## Tb$_{3}$CuSnS$_{7}$ (terbium copper tin sulfide) (P6$_{3}$, hexagonal), Tb vacancy
r2SCAN with HSE06 band edges results
free-to-bound emission linewidth at 300 K (electron capture in charge state -2): 0.35 eV

## TaI$_{2}$Cl$_{2}$ (Immm, orthorhombic), Cl vacancy
r2SCAN+rVV10 with HSE06 band edges results
emission FWHM at 300 K for hole capture in charge state 0: 0.30 eV